Calculated properties

MgZr3N in Pm-3m by r2SCAN meta-GGA -> mean Bader charge (Mg) 1.43 e, mean Bader charge (Zr) 0.28 e, mean Bader charge (N) -2.26 e
CsTlHg2Se4 in I222 by r²SCAN+rVV10 -> field gradient Vzz (Se) -36.3 ×10²¹ V/m², field gradient's asymmetry (Se) 0.43
C7H15NO4 in P2_1 by r²SCAN+rVV10 -> electrons per atom (filled shells, C 2p) 2.8, band centre from the valence band top (filled shells, C 2p) -4.74 eV, electrons per atom (filled shells, H 1s) 0.6, band centre from the valence band top (filled shells, H 1s) -5.18 eV, electrons per atom (filled shells, O 2p) 4.8, band centre from the valence band top (filled shells, O 2p) -2.62 eV
Cr2V4O13 in P2_1/c by r²SCAN+U -> energy above hull 0.0 meV/atom, density 3.11 g/cm³
RbSnInCl6 in P312 by r2SCAN meta-GGA -> elastic constant C44 6.60 GPa, Poisson's ratio (Hill average) 0.411, longitudinal speed of sound in a polycrystal 2.453 km/s, transverse speed of sound in a polycrystal 0.952 km/s, elastic Debye temperature 99.24 K
TaMoN2 in Pmma by MACE-MPA-0 (machine-learned potential) -> volume 10.5 Å³ per atom
La2Fe2Ge2N in C2/m by r2SCAN meta-GGA -> mean Bader basin volume (La) 21.8 Å³, mean Bader basin volume (Fe) 13.4 Å³, mean Bader basin volume (Ge) 24.6 Å³, mean Bader basin volume (N) 13.3 Å³
MnAsTe in P2_1/c by r2SCAN meta-GGA -> nearest neighbours (Mn–As) 2.59 Å, nearest neighbours (As–Te) 2.61 Å
Si5C in P2/m, Sb substituting for Si (site 3 of 5), 1 in 20 by DFT-LDA (remark: doubtful: it includes the strain energy of another functional's geometry) -> substitution energy 0.87 eV
Ge(SeO3)2 in Pa-3 by r²SCAN+rVV10 -> bulk modulus 67 GPa
Be2GeS4 in I-4, (103) surface by r²SCAN+rVV10 (remark: may be polar) -> surface energy 0.86 J/m²
Mg2Ta2O7 in C2/m by SevenNet-0 (machine-learned potential) -> lowest optical phonon at the zone centre (negative if imaginary) 46.00 cm⁻¹